Computed values

crystal  space group  case  measured  method  remark  result
monoclinic Ta2Se3(10-1)/orthorhombic SrCaSi(100)  -  -  -  r2SCAN+rVV10  this method failed a lab check: work of separation  work of separation 0.78 J/m²
Na6(PO4)2·H2O  C2/c  -  -  r2SCAN + SOC  -  valence spin splitting 0.00 meV; valence spin splitting coefficient α 0.00 eV Å; conduction spin splitting 0.00 meV; conduction spin splitting coefficient α 0.00 eV Å
BaZnGa  Imm2  -  -  PET-OMat-S (machine-learned potential)  -  bulk modulus 23 GPa
Ir3Sc2Ti2  #166  -1.5% [1-100] uniaxial strain  -  PET-MAD-S 1.6 (machine-learned potential)  -  energy relative to the unstrained cell 1.766 meV/atom; uniaxial stress, positive in tension -2.303 GPa
(3 2 1)-oriented Be2CaZn9 surface  #141  -  -  r2SCAN  -  surface energy 1.26 J/m2
AuZr2  #139  -  -  r2SCAN  -  density 9.93 g/cm³; energy above competing phases -2 meV/atom; cohesive energy 5.39 eV/atom; states at Fermi level 0.42 per eV per atom
As2CaSn2  #166  -  -  HSE06  -  calculated band gap 0.00 eV
Sc3SI4Br3  P3m1  -  -  r2SCAN+rVV10  -  energy above hull 36 meV/atom; cohesive energy 4.07 eV/atom; density 4.24 g/cm³; formation energy with spin-orbit coupling -1.699 eV/atom
AsRh2SiSr  #107  -  -  HSE06  -  density of states within about 0.2 eV of the Fermi level 0.355 states/eV per atom
AgHfInTe3  #11  -  -  r2SCAN+rVV10  -  distance to the next valence band 0.33 eV
AgO2Pd  #10  -  -  r2SCAN  -  static dielectric constant 17.9
In2Te5  C2/m  sheet, 4 layers  -  LDA  -  surface ionization energy 5.07 eV
CaPd2Si2Sr  #99  -  -  HSE06  -  elastic constant C33 76.43 GPa; elastic constant C44 34.73 GPa; Poisson's ratio (Hill average) 0.263; longitudinal speed of sound in a polycrystal 4.461 km/s; transverse speed of sound in a polycrystal 2.531 km/s; elastic Debye temperature 299.4 K
SSe4Zn5  #156  -  -  HSE06  -  electronic permittivity 5.79; refractive index 2.41; birefringence 0.021; reflectance below the gap 0.170; electronic polarisability 32.5 Å³ per formula unit
Cs2Te3  #36  I_Te center, 8b site (0.25, 0.33, 0.85), under growth conditions most favorable to the defect  -  r2SCAN+rVV10 with HSE06 band edges  further charges may be stable  formation energy with Fermi level at valence band top (charge +1) -0.11 eV; formation energy with Fermi level at valence band top (charge 0) 0.57 eV; formation energy with Fermi level at valence band top (charge -1) 1.86 eV
Al4As5In2Sb  #156  -  -  SCAN+rVV10  -  electron effective mass 0.07 m_e
BIr4  #63  -  -  r2SCAN  -  volume 12.8 Å³/atom
beta-BeLi2O4Si  -  conduction-band electrons  -  r2SCAN + SOC  -  highest power factor over relaxation time (300 K) 3.1 ×10¹⁰ W/(m K² s); highest power factor over relaxation time (600 K) 8.6 ×10¹⁰ W/(m K² s); highest power factor over relaxation time (900 K) 16 ×10¹⁰ W/(m K² s)
LaFeSi3  I4mm  -  -  PBEsol  -  formation energy -0.67 eV/atom
tetragonal InGaP2(112) [zincblende (110)] covered by orthorhombic ZnGeN2(010)  -  -  -  r2SCAN+rVV10 with HSE06 band edges  -  valence offset (film less substrate) -1.31 eV; conduction offset (film less substrate) 0.17 eV
Al2B2F2O6Sn  #141  N_O center, Wyckoff position 16h (0, 0.01, 0.88)  -  r2SCAN with HSE06 band edges  further charges may be stable  unpaired electrons (charge 0) 1; unpaired electrons (charge -1) 0.00
Br6NdPbTl  #163  -  -  r2SCAN+rVV10  -  formation energy -1.48 eV/atom
cubic TiN(100)/cubic Si(100) interface  -  -  TiN on Si: Schottky barrier for electrons = 0.488 eV (n-type), Schottky barrier for holes = 0.57 eV ((111) face, p-type, I-V)  r2SCAN+rVV10 with HSE06 band edges  this method failed a lab check: a barrier's change between two metals on one substrate  electron barrier 0.652 eV; hole barrier 0.464 eV
Pm-3n Nb3Sn(100) on Fd-3m La2Sn2O7(100)  -  -  -  r2SCAN+rVV10  -  shortest distance across 1.89 Å
La2P3Pd6  #189  -  -  r2SCAN  -  elastic constant (C11) 196 GPa; elastic constant (C12) 96.3 GPa; elastic constant (C13) 100 GPa; elastic constant (C33) 179 GPa; elastic constant (C44) 51.6 GPa
La12Ag3InGe4S28  P3  (01-11) surface  -  r2SCAN  -  surface energy 0.51 J/m2
CrNi4  #87  -  -  LDA (VWN)  -  calculated band gap 0.00 eV
As4MgWZn2  #121  -  -  MACE-MPA-0 (machine-learned potential)  -  lowest optical phonon at the zone centre (negative if imaginary) 33.82 cm⁻¹
BiScSe2  #166  -  -  r2SCAN+rVV10  -  elastic constant (C11) 82.9 GPa; elastic constant (C12) 34.3 GPa; elastic constant (C13) 28.8 GPa; elastic constant (C33) 202 GPa; elastic constant (C44) 5.7 GPa; elastic constant (C14) 1.3 GPa
S6Sn2Zr  #148  -  -  r2SCAN+D3(BJ)  without LO-TO splitting  highest zone-center phonon 335 cm-1
ordered PtTe0.5Se0.5  #123  -  -  sX-LDA  -  density of states within about 0.2 eV of the Fermi level 0.403 states/eV per atom; mean Fermi velocity 13.21 10⁵ m/s
USn3  Pm-3m  -  -  r2SCAN, with independent particles  -  film's extinction coefficient k at 193 nm 2.53; film's refractive index n at 193 nm 0.87; thickness for an optical density of 3 at 193 nm 45 nm